Calculated properties

- FrUTaO6 [P2/c], no spin: r2SCAN meta-GGA ΔE_f -3.08 eV/atom
- K2CoZrO4 [I-4]: r2SCAN+U maximum on-site magnetic moment 2.49 μB, spontaneous magnetization 0.00 T, energy of the lowest non-ferromagnetic order relative to the ferromagnetic state -3 meV per magnetic atom
- CoReO4I [R3m]: r2SCAN meta-GGA density ρ 4.44 g cm⁻³, decomposition energy ΔE_d (compound minus competing phases) 65 meV atom⁻¹, cohesive energy E_c 4.87 eV/atom
- NBrO2F4 [C2/m]: a learned potential, harmonic, on a structure that the potential relaxed and DFT didn't lowest Γ-point optical phonon frequency from a machine-learned potential (negative if imaginary) 47 cm⁻¹, maximum phonon frequency at Γ from a machine-learned interatomic potential (no NAC) 2439 cm⁻¹, minimum phonon frequency over cell-doubling q-points with a machine-learned interatomic potential (negative values denote imaginary frequencies) 32 cm⁻¹, frequency of the most unstable phonon mode with a machine-learned interatomic potential (negative, or 0 if all modes are stable) 0 cm⁻¹, upper limit of the phonon spectrum predicted by an ML potential 2462 cm⁻¹, MLIP-predicted mean phonon wavenumber 393 cm⁻¹